Simulation summary

At the HISS level, Ga<sub>2</sub>TeSe<sub>2</sub> (I4<sub>1</sub>md, no. 109) shows a calculated band gap by HISS of 2.89 eV and a calculated excess of the least direct gap over the band gap by HISS of 0.10 eV.